Calculated properties

monoclinic TeBr$_3$ [Cm, no. 8] by HSE06+D3 -> a-axis lattice constant 6.999 Å, unit-cell edge length b 12.06 Å, c lattice constant 7.377 Å, mass per unit volume 4.147 g/cm3, average nearest-neighbour interatomic distance 2.616 Å, interaxial angle β in the conventional cell 109.1 °
monoclinic In$_2$CrF$_5$ (indium chromium fluoride) [C2/m, no. 12] by r²SCAN+U+rVV10 -> electron occupation of the 2p subshell per fluorine atom 5.6, barycentre of the filled part of the F 2p band referenced to the valence band edge E$_v$ -5.36 eV
tetragonal CuCrAsO$_6$ [P4$_2$nm, no. 102] by hybrid DFT (HSE06) -> magnitude of the largest Cr magnetic moment within atomic spheres 1.69 Bohr magnetons, magnitude of the largest Cu magnetic moment within atomic spheres 1.13 Bohr magnetons, magnitude of the largest O magnetic moment within atomic spheres 0.19 Bohr magnetons
Hf2SnB [P63/mmc] by DFT (r2SCAN) -> calculated VBM–CBM gap 0.0 eV
tetragonal TiNi$_{11}$Be$_8$ intermetallic [P4/mmm, no. 123], (115)-oriented surface, no spin by DFT (r2SCAN) -> E$_{vac}$ − E$_F$ 5.1 eV
trigonal K$_3$U$_2$ZrO$_9$ (potassium uranium zirconium oxide) [P3m1, no. 156] by r²SCAN+U -> √⟨u²⟩ per Cartesian component for K at 0 K 0.059 Å, √⟨u²⟩ per Cartesian component for U at 0 K 0.024 Å, √⟨u²⟩ per Cartesian component for Zr at 0 K 0.032 Å, √⟨u²⟩ per Cartesian component for O at 0 K 0.066 Å
Hf2Bi [I4/mmm] by rMS-RPBEl -> average DOS within approximately ±0.2 eV of the Fermi level 0.827 states/eV per atom
orthorhombic Cs$_2$AgICl$_4$ [Imma, no. 74] by r²SCAN+rVV10 -> electron occupation of the 5p subshell per cesium atom 6.0, barycentre of the filled part of the Cs 5p band referenced to the valence band edge E$_v$ -7.56 eV, electron occupation of the 4d subshell per silver atom 9.8, barycentre of the filled part of the Ag 4d band referenced to the valence band edge E$_v$ -2.18 eV, electron occupation of the 5p subshell per iodine atom 4.8, barycentre of the filled part of the I 5p band referenced to the valence band edge E$_v$ -1.47 eV
Th3P4-type La$_3$Te$_4$ by r²SCAN+rVV10 -> principal component of the electric field gradient at the lanthanum site 3.89 ×10²¹ V/m², asymmetry parameter of the electric field gradient at La 0.00, magnitude of the La quadrupole coupling constant 19.4 MHz, La NQR frequency ν$_{NQR}$ (highest line) 4.15 MHz, principal component of the electric field gradient at the tellurium site 3.09 ×10²¹ V/m², asymmetry parameter of the electric field gradient at Te 0.00
Ba4Nb2TeO12 [R3m], Ba vacancy, site 3a at 0 0 0.15 by r²SCAN with HSE06 band edges -> unpaired-electron count n$_{unp}$ at a net charge of +2 2, unpaired-electron count n$_{unp}$ at a net charge of +1 1, unpaired-electron count n$_{unp}$ at a net charge of 0 0.00, unpaired-electron count n$_{unp}$ at a net charge of -1 1, unpaired-electron count n$_{unp}$ at a net charge of -2 0.00
orthorhombic CsErCdTe$_3$ (cesium erbium cadmium telluride) [Cmcm, no. 63], vacant Te site, site 8f at 0 0.38 0.54 by hybrid DFT (HSE06) (remark: further charges may be stable; 4f levels left out) -> transition level (+2/0) above E$_v$ 0.68 eV, transition level (+2/0) below E$_c$ 1.52 eV
CrN [P63mc] by MACE-MPA-0 (machine-learned potential) -> lowest zone-center optical phonon frequency (negative if imaginary) -35.51 cm⁻¹